| Formula | Symmetry | Case | Method | Remark | Result |
|---|---|---|---|---|---|
| Y5MgGa4 | P4/mmm, tetragonal | - | r²SCAN | - | bandwidth of hyperbolic dispersion 0.00 eV; absorptive part ε2 of the interband dielectric function averaged from 800 to 2500 nm 31 |
| Sn3SeS2 | Immm | - | r2SCAN+rVV10 | - | imaginary part of the dielectric constant due to interband transitions at 3 eV 21; imaginary part of the dielectric constant due to interband transitions at 5 eV 5.7 |
| Ag2GaAlO4 | P-3m1 | - | r²SCAN | - | average on-site harmonic force constant for silver 150 N/m; average on-site harmonic force constant for gallium 296 N/m; average on-site harmonic force constant for aluminum 277 N/m; average on-site harmonic force constant for oxygen 239 N/m |
| AgAlSeS | Cc, monoclinic | - | r²SCAN | - | high-frequency dielectric constant ε∞ (r2SCAN) 5.68 |
| InAl2F9 | P321, trigonal | - | r²SCAN | - | average on-site harmonic force constant for indium 358 N/m; average on-site harmonic force constant for aluminum 379 N/m; average on-site harmonic force constant for fluorine 163 N/m |
| P-3m1 MgBr2(0001) on R-3 ScCl3(0001) | - | - | r2SCAN+rVV10 | - | work of interfacial separation 0.200 J m⁻²; smallest cross-interface atomic separation 3.74 Å; interfacial dipole 0.0767 eV |
| Rb4RuO4 | I4/m, tetragonal | - | r²SCAN | - | paramagnetic Curie–Weiss temperature -21 K |
| a-Al42.86N14.29O42.86 | - | O_N defect, avg. over sites | HSE | this method failed its lab check in oxides; a learned potential made the glass; the carrier often lies away from the defect | (+/0) level relative to the valence band maximum 4.40 eV; (+/0) level's depth below the conduction band minimum 0.17 eV; (0/-) level relative to the valence band maximum 3.92 eV; (0/-) level's depth below the conduction band minimum 0.65 eV; (+/-) level relative to the valence band maximum 4.16 eV; (+/-) level's depth below the conduction band minimum 0.41 eV |
| Sr5Cu2O8 | I4/mmm, tetragonal | - | r²SCAN | - | mean atomic volume 14.1 Å^3/atom |
| BaHfSi3O9(0001) | P-6c2, hexagonal | terminated by half a plane of BaHf, with 3 O beneath | r²SCAN | - | surface energy 1.90 J m⁻² |
| Fm-3m Au(111) on Fm-3m Na2O(111) | - | - | r2SCAN+rVV10 | this method failed a lab check: work of separation | work of interfacial separation 0.664 J m⁻² |
| In2ZrBr6 | P-3m1 | - | r2SCAN+rVV10 | - | formation energy -1.44 eV/atom |
| Na4Sc3VTe8 | R-3m | - | r2SCAN+rVV10 | - | μ_0M_s 0.053 T; spin polarization at the Fermi level 61 % |
| Co3GeSe5 | P2/m, monoclinic | - | r²SCAN | - | average atomic basin volume of cobalt from Bader analysis 11.0 Å3; average atomic basin volume of germanium from Bader analysis 16.9 Å3; average atomic basin volume of selenium from Bader analysis 20.0 Å3 |
| Mn2Fe3Ge | I41/amd, tetragonal | - | r²SCAN | - | single-crystal elastic constant C11 194 GPa; single-crystal elastic constant C12 158 GPa; single-crystal elastic constant C13 90.6 GPa; single-crystal elastic constant C33 178 GPa; single-crystal elastic constant C44 91.6 GPa; single-crystal elastic constant C66 148 GPa |
| calcium cyanate | R3c, rhombohedral | - | r²SCAN | - | average linear coefficient of thermal expansion (CTE) at 100 K 8.5 ×10⁻⁶ K⁻¹; average linear coefficient of thermal expansion (CTE) at 200 K 12.3 ×10⁻⁶ K⁻¹; average linear coefficient of thermal expansion (CTE) at 300 K 13.6 ×10⁻⁶ K⁻¹; average linear coefficient of thermal expansion (CTE) at 400 K 14.3 ×10⁻⁶ K⁻¹; average linear coefficient of thermal expansion (CTE) at 500 K 14.8 ×10⁻⁶ K⁻¹ |